DFT results

- MoTiAgO6 (P1): r2SCAN and HSE06 (remark: signs depend on the cell's orientation) piezoelectric matrix element e11 (stress-charge form) -0.23 C/m2, piezoelectric matrix element e12 (stress-charge form) -0.33 C/m2, piezoelectric matrix element e13 (stress-charge form) -0.28 C/m2, piezoelectric matrix element e14 (stress-charge form) 0.05 C/m2, piezoelectric matrix element e15 (stress-charge form) -0.19 C/m2, piezoelectric matrix element e16 (stress-charge form) -0.14 C/m2
- KCoPO4·H2O (Pc): r2SCAN+U and HSE06 (remark: signs depend on the cell's orientation) piezoelectric matrix element e11 (stress-charge form) -0.35 C/m2, piezoelectric matrix element e12 (stress-charge form) -0.11 C/m2, piezoelectric matrix element e13 (stress-charge form) -0.31 C/m2, piezoelectric matrix element e15 (stress-charge form) -0.13 C/m2, piezoelectric matrix element e24 (stress-charge form) -0.04 C/m2, piezoelectric matrix element e26 (stress-charge form) 0.15 C/m2